Calculated properties

Formula, Symmetry, Theory, Remark, Result
magnesium orthophosphate, Cmce, r2SCAN, -, volume of the unit cell 511.7 Å³; number of atoms in the cell 52
MgRhPdZn, F-43m, PBEsol, -, volume of the conventional unit cell (16 atoms) 224.5 Å³
Cu5Ge, R32, r2SCAN, -, "volume of the conventional unit cell (hexagonal axes, 18 atoms) 216.2 Å³"
Y4Sc, I4/m, r2SCAN+SOC, -, unit cell volume 314.5 Å³; number of formula units Z 2
Pb6TiO8, P21/c, SCAN, -, unit cell volume 568.8 Å³; number of formula units Z 2; volume per atom 18.96 Å³
ordered InCl0.4Br0.6, C2/m, optB88-vdW, -, unit cell volume (20 atoms) 704.8 Å³
WMo2CrC4, Cm, r2SCAN, -, unit cell volume (32 atoms) 317.6 Å³; volume per atom 9.924 Å³
Bi3GaO6, P21/c, r2SCAN, -, conventional cell volume 277.4 Å³; number of atoms in the cell 20
KBiO2, R-3m, PET-MAD-S 1.6 (machine-learned potential), -, unit cell volume (hexagonal axes) 208.6 Å³; number of atoms in the cell 12; volume per atom 17.39 Å³
cubic Zr2C, Fd-3m, r2SCAN, -, cell volume V (Z = 16) 837.9 Å³; volume per atom 17.46 Å³
ordered CdS0.25Se0.25Te0.5, P3m1, r2SCAN, -, unit-cell volume (16 atoms) 497.0 Å³
Ti3Cu2, I4/mmm, PBEsol, -, unit cell volume 143.6 Å³; number of atoms in the cell 10
NbMn, R-3m, PBEsol, -, volume of the conventional unit cell (hexagonal axes) 86.34 Å³; number of atoms in the cell 6
MgPdTe, F-43m, r2SCAN+rVV10, -, unit cell volume (12 atoms) 254.3 Å³
SnTiO4, F-43m, PBEsol, -, unit cell volume 637.7 Å³; number of formula units Z 4
NaCu3O2, Ibam, r2SCAN, -, unit-cell volume (24 atoms) 304.8 Å³
Cu2SiSe3, Cc, r2SCAN, -, unit cell volume 496.4 Å³; number of atoms in the cell 24
Ta3Mo, P21/m, PET-OMat-S (machine-learned potential), -, unit cell volume (Z = 2) 140.5 Å³; volume per atom 17.56 Å³
B2 YZn, Pm-3m, WC, -, unit cell volume 43.43 Å³; number of atoms in the cell 2; volume per atom 21.72 Å³
Na3V6N11, P4bm, MACE-MPA-0 (machine-learned potential), -, volume of the unit cell (40 atoms) 562.4 Å³
Lu6Fe2In, Immm, PBE, -, volume of the unit cell (36 atoms) 855.4 Å³
CaSc2Te4, C2/m, r2SCAN+rVV10, -, unit cell volume 437.1 Å³; number of atoms in the cell 14; volume per atom 31.22 Å³
Be4S3O, P-43m, LDA, -, cell volume 94.30 Å³; number of formula units Z 1; volume per atom 11.79 Å³
Tl3NSe2S, Cm, LDA, doubtful: it relaxed to a cell whose proportions differ from the given one's by over 8%, unit cell volume (Z = 2) 322.0 Å³; volume per atom 23.00 Å³
TiPt7, P-6m2, MS-B86bl, -, unit cell volume 119.7 Å³; number of atoms in the cell 8
PdTl2, I4/mcm, r2SCAN, -, cell volume V (Z = 4) 271.4 Å³
Li2Si(CN2)3, R-3c, r2SCANh, -, volume of the unit cell (hexagonal axes) 690.5 Å³; number of formula units Z 6
HfZrSnS6, Cm, r2SCAN+rVV10, -, unit cell volume 413.1 Å³; number of atoms in the cell 18
Hg5S2SeTe2, R3m, PET-OMat-S (machine-learned potential), -, unit cell volume (hexagonal axes) 948.5 Å³; number of formula units Z 3
Sr4Cu4Si7Ge, Cm, PET-MAD-S 1.6 (machine-learned potential), -, volume of the unit cell 617.5 Å³; number of atoms in the cell 32
arsenic(V) chloride, R3m, r2SCAN+D4, -, cell volume V (hexagonal axes) 553.3 Å³; number of formula units Z 3
indium(II) sulfide, Pnnm, PBEsol, -, unit cell volume 184.7 Å³; number of atoms in the cell 8